Ni2O3 (nickel(III) oxide) [R-3], double counting: following, bands: r2scan, kelvin: 600, wavelength: 633 | r2SCAN+DMFT at 600 K with no U on the anions | R(633 nm) from DMFT 39 % | optical absorption coefficient α at λ = 633 nm (DMFT) 36.8 per μm | optical absorption edge of the insulator at α = 5 μm⁻¹ from dynamical mean-field theory 0.6 eV | DMFT-calculated solar absorptivity at a film thickness of 200 nm 97 %